Formula, Symmetry, System, Theory, Remark, Result
Mg₅Te₄Se, P3m1, substitutional Si on the Se site, "r2SCAN+rVV10, against HSE06's band edges", -, donor transition level below the conduction band minimum 2.01 eV; acceptor energy level EA measured from the top of the valence band 1.34 eV; ionisation energy of the defect's deepest level with respect to the closer band edge 1.34 eV
Sr3GeN3, R-3, C on N's site, a hydrogen-like model (on r2SCAN+rVV10's band mass), a hydrogen-like estimate, donor transition level below the conduction band minimum 0.06 eV
Lu2TiO5, Cmcm, interstitial Na, "r2SCAN, against HSE06's band edges", -, donor transition level below the conduction band minimum 0.94 eV; ionisation energy of the defect's deepest level with respect to the closer band edge 0.94 eV
Hf₃ZrO₈, P1̄, interstitial Cl atom, "r2SCAN, against HSE06's band edges", -, donor transition level below the conduction band minimum 3.69 eV; acceptor energy level EA measured from the top of the valence band 1.82 eV; ionisation energy of the defect's deepest level with respect to the closer band edge 1.82 eV